Calculated properties

Within rev-vdW-DF2, Se8Te3O [C2] is found to have a conventional cell volume (Z = 2) of 647.1 Å³.
BN [P6̄m2] was studied in DFT (LDA), where its conventional cell volume (4 atoms) equals 34.00 Å³.
MoN₂ [Fd3̄m] was studied in rev-vdW-DF2, where its conventional cell volume equals 624.5 Å³ and its number of atoms in the cell equals 24.
Within MACE-MPA-0 (machine-learned potential), Li₃AlGa₂O₆ [C2/m] is found to have a conventional cell volume (24 atoms) of 201.4 Å³ and a volume per atom of 8.390 Å³.
Within SevenNet-l3i5 (machine-learned potential), Cs₂Sn₂Cl₅I [Amm2] is found to have a conventional cell volume of 771.4 Å³ and a number of formula units Z of 2.
Within r²SCAN+rVV10, PNTe [Pca2₁] is found to have a conventional cell volume (Z = 4) of 225.0 Å³.
Hf₂PSe₂ [C2/m] was studied in rev-vdW-DF2, where its conventional cell volume (Z = 2) equals 216.7 Å³.
LaCu3O4 [Pm-3n] was studied in MACE-MPA-0 (machine-learned potential), where its conventional cell volume equals 195.5 Å³ and its number of atoms in the cell equals 16.
Within EAM (force field), WAg [Cmmm] is found to have a conventional cell volume (Z = 2) of 68.08 Å³.
ZnFe₃O₄ [C2/c] was studied in r²SCAN+U, where its conventional cell volume (Z = 4) equals 325.1 Å³.
AgInSn5 [P4/mmm] was studied in DFT-PBEsol, where its conventional cell volume (7 atoms) equals 185.0 Å³.
FrK₂Ag₃Sb₂ [R3̄m] was studied in PET-MAD-S 1.6 (machine-learned potential), where its conventional cell volume (hexagonal axes) equals 810.6 Å³ and its number of atoms in the cell equals 24.
Within DFT (r2SCAN), CoNiAl [F-43m] is found to have a conventional cell volume of 163.1 Å³, a number of atoms in the cell of 12 and a volume per atom of 13.59 Å³.
Within DFT (r2SCAN), CaIrCu [Imma] is found to have a conventional cell volume (12 atoms) of 204.5 Å³.
Within PET-OMAD-S (machine-learned potential), Y₄Ir₇Ge₆ [Im3̄m] is found to have a conventional cell volume of 571.3 Å³, a number of atoms in the cell of 34 and a volume per atom of 16.80 Å³.
Within DFT-PBEsol, Cs₂Li₃I₅ [C2/m] is found to have a conventional cell volume of 745.9 Å³, a number of formula units Z of 2 and a volume per atom of 37.29 Å³.